Computed values

Al2Pt6Ca3 (space group Im-3m) | DFT-r2SCAN | E_hull: 45 meV/atom | cohesion energy: 5.38 eV per atom | electronic DOS g(EF): 0.35 per eV per atom | γ_bare: 9.0 mJ/(mol K²) | mass per unit volume: 10.45 g cm⁻³ | ΔHf (incl. SOC): -1.024 eV per atom
FeSc6As2 (space group P-62m) | DFT-r2SCAN | E_hull: 23 meV/atom | cohesion energy: 4.58 eV per atom | electronic DOS g(EF): 0.77 per eV per atom | γ_bare: 16.38 mJ/(mol K²) | mass per unit volume: 4.39 g cm⁻³
Ta2NbIn (space group P4/mmm) | DFT-r2SCAN | E_hull: 72 meV/atom | cohesion energy: 6.17 eV per atom | electronic DOS g(EF): 0.45 per eV per atom | γ_bare: 4.24 mJ/(mol K²) | mass per unit volume: 12.75 g cm⁻³ | ΔHf (incl. SOC): 0.003 eV per atom
Pt4B (space group I41/amd) | DFT-r2SCAN | E_hull: 93 meV/atom | cohesion energy: 5.88 eV per atom | electronic DOS g(EF): 0.47 per eV per atom | γ_bare: 5.55 mJ/(mol K²) | mass per unit volume: 18.48 g cm⁻³ | ΔHf (incl. SOC): -0.066 eV per atom
GaZrSi (space group Cmcm) | DFT-r2SCAN | E_hull: 51 meV/atom | cohesion energy: 5.02 eV per atom | electronic DOS g(EF): 0.41 per eV per atom | γ_bare: 2.85 mJ/(mol K²) | mass per unit volume: 6.00 g cm⁻³
Ni2Eu2Si (space group Immm) | DFT-r2SCAN | E_hull: 43 meV/atom | cohesion energy: 4.09 eV per atom | electronic DOS g(EF): 0.86 per eV per atom | γ_bare: 10.15 mJ/(mol K²) | mass per unit volume: 7.70 g cm⁻³
TiV2Mo (space group P4/mmm) | DFT-r2SCAN | E_hull: 52 meV/atom | cohesion energy: 4.94 eV per atom | electronic DOS g(EF): 1.08 per eV per atom | γ_bare: 10.24 mJ/(mol K²) | mass per unit volume: 6.84 g cm⁻³
ZrMn2Tl2Se4 (space group C2/m) | DFT-r2SCAN | E_hull: 57 meV/atom | cohesion energy: 3.84 eV per atom | electronic DOS g(EF): 0.11 per eV per atom | γ_bare: 2.25 mJ/(mol K²) | mass per unit volume: 6.90 g cm⁻³ | ΔHf (incl. SOC): -0.869 eV per atom
Ga5Co2Sr (space group Immm) | DFT-r2SCAN | E_hull: 68 meV/atom | cohesion energy: 3.47 eV per atom | electronic DOS g(EF): 0.54 per eV per atom | γ_bare: 10.24 mJ/(mol K²) | mass per unit volume: 6.63 g cm⁻³
In3Ir2Ca2 (space group C2/m) | DFT-r2SCAN | E_hull: 36 meV/atom | cohesion energy: 4.19 eV per atom | electronic DOS g(EF): 0.44 per eV per atom | γ_bare: 7.28 mJ/(mol K²) | mass per unit volume: 8.62 g cm⁻³ | ΔHf (incl. SOC): -0.516 eV per atom
RuLaBN (space group P4/nmm) | DFT-r2SCAN | E_hull: 15 meV/atom | cohesion energy: 6.33 eV per atom | electronic DOS g(EF): 0.43 per eV per atom | γ_bare: 4.04 mJ/(mol K²) | mass per unit volume: 7.84 g cm⁻³
In3Ni2Mg8 (space group Cmmm) | DFT-r2SCAN | E_hull: 109 meV/atom | cohesion energy: 2.36 eV per atom | electronic DOS g(EF): 0.37 per eV per atom | γ_bare: 11.4 mJ/(mol K²) | mass per unit volume: 3.97 g cm⁻³